First-principles data

Within r2SCAN+rVV10, tetragonal AlInSb2 in P-4m2 is found to have a volume of the unit cell of 127.0 Å³, a number of formula units Z of 1 and a volume per atom of 31.76 Å³.
tetragonal PbZrSr2O6 in I4/m was studied in PBE, where its volume of the unit cell equals 299.1 Å³ and its number of formula units Z equals 2.
tetragonal AlScLa2O6 in I4/m was studied in PET-MAD-S 1.6 (machine-learned potential), where its volume of the unit cell equals 239.3 Å³ and its number of atoms in the cell equals 20.
Within PBE, tetragonal ScLaBaO4 in I4mm is found to have a volume of the unit cell of 218.5 Å³, a number of formula units Z of 2 and a volume per atom of 15.61 Å³.